DFT results

crystal & space group & theory & result \\
\hline
Mg$_4$AuGa$_3$ & P4/mmm, No. 123 & DFT-r2SCAN & average QTAIM atomic volume of Mg 6.3 Å³; average QTAIM atomic volume of Au 34.0 Å³; average QTAIM atomic volume of Ga 29.0 Å³ \\
MoPd$_4$Au & Pmmm, No. 47 & DFT-r2SCAN & average QTAIM atomic volume of Mo 13.6 Å³; average QTAIM atomic volume of Pd 15.2 Å³; average QTAIM atomic volume of Au 17.4 Å³ \\
CaCoAs$_2$O$_7$ & P2$_1$/c, No. 14 & r²SCAN+U & average QTAIM atomic volume of Ca 11.9 Å³; average QTAIM atomic volume of Co 10.8 Å³; average QTAIM atomic volume of As 7.8 Å³; average QTAIM atomic volume of O 15.1 Å³ \\
La4CoRu & P21/c & DFT-r2SCAN & average QTAIM atomic volume of La 30.7 Å³; average QTAIM atomic volume of Co 28.8 Å³; average QTAIM atomic volume of Ru 34.9 Å³ \\
Y$_5$Zr$_3$ & Cmmm, No. 65 & DFT-r2SCAN & average QTAIM atomic volume of Y 22.8 Å³; average QTAIM atomic volume of Zr 38.1 Å³ \\
Nb$_4$AlC$_2$S & P-6m2, No. 187 & DFT-r2SCAN & average QTAIM atomic volume of Nb 13.5 Å³; average QTAIM atomic volume of Al 19.1 Å³; average QTAIM atomic volume of C 11.3 Å³; average QTAIM atomic volume of S 18.0 Å³ \\
TaPd$_2$Pt$_8$ & C2/m, No. 12 & DFT-r2SCAN & average QTAIM atomic volume of Ta 11.2 Å³; average QTAIM atomic volume of Pd 14.3 Å³; average QTAIM atomic volume of Pt 16.2 Å³ \\
Ca2MgPd4Ga3 & P-4m2 & DFT-r2SCAN & average QTAIM atomic volume of Ca 14.1 Å³; average QTAIM atomic volume of Mg 6.4 Å³; average QTAIM atomic volume of Pd 25.1 Å³; average QTAIM atomic volume of Ga 18.3 Å³ \\